Simulation summary

crystal	space group	method	calculated E<sub>g</sub> [eV]
KYRuH<sub>6</sub>	F-43m, cubic	r²SCAN	2.6